Calculated properties

compound	space group	system	theory	result
monoclinic PRuSb	P21/c	-	r2SCAN	convex hull distance ΔE_hull 102 meV atom⁻¹; cohesive energy 4.46 eV atom⁻¹; N(E_F) 0.52 per eV per atom; bare electronic specific heat coefficient γ 3.66 mJ/(mol K²); crystal density 7.53 g/cm^3; E_form (SOC) -0.385 eV atom⁻¹
orthorhombic Ir2OsTe6	Pnma	element: Te	a learned potential, harmonic, on a structure that the potential relaxed and DFT didn't	upper-to-lower edge frequency ratio of the lowest phonon band gap (machine-learning potential, 1 if no gap) 1; zero-point vibrational energy (ZPVE) from a machine-learning interatomic potential 28.3 meV atom⁻¹; vibrational entropy at 298 K from a machine-learning potential 315.0 J/(mol K); average vibrational frequency of Te from a machine-learning potential 155 cm-1; single-axis rms vibrational amplitude of tellurium at 298 K with a machine learning interatomic potential 0.066 Å
monoclinic C3Cr4Ge3Zr2	C2/c	-	r2SCAN	convex hull distance ΔE_hull 10 meV atom⁻¹; cohesive energy 5.33 eV atom⁻¹; N(E_F) 0.46 per eV per atom; bare electronic specific heat coefficient γ 13.1 mJ/(mol K²); crystal density 6.91 g/cm^3
BaSrTe4	P4/nbm	-	r2SCAN+rVV10	molar heat capacity at constant volume at 50 K 89.4 J/(mol K); molar heat capacity at constant volume at 100 K 127.8 J/(mol K); molar heat capacity at constant volume at 200 K 143.4 J/(mol K); molar heat capacity at constant volume at 298 K 147.0 J/(mol K); molar heat capacity at constant volume at 600 K 148.8 J/(mol K); molar heat capacity at constant volume at 1000 K 149.4 J/(mol K)
monoclinic Na2NiO4Zn	P2/m	-1.2% uniaxial strain parallel to [100]	PBEsol+DMFT	Sommerfeld constant 14.984 mJ/(mol K²)
orthorhombic Ni2P2Y	Fddd	-	PBEsol+DMFT	Sommerfeld constant 4.550 mJ/(mol K²)
tetragonal Fe2PdPt	P4/mmm	-	r2SCAN	convex hull distance ΔE_hull 1 meV atom⁻¹; cohesive energy 5.02 eV atom⁻¹; N(E_F) 0.61 per eV per atom; bare electronic specific heat coefficient γ 5.72 mJ/(mol K²); crystal density 12.43 g/cm^3; E_form (SOC) -0.231 eV atom⁻¹
ZrCu2In	Fm-3m	at 2 GPa	PBEsol	softest optical mode frequency at q = 0 (negative if unstable) 141.4 cm-1; average linear CTE at 300 K 11.30 10⁻⁶/K; mode-averaged Grüneisen parameter at T = 300 K 1.896; heat capacity at 300 K under constant pressure 98.36 J/(mol K); entropy (298.15 K) 146.84 J/(mol K)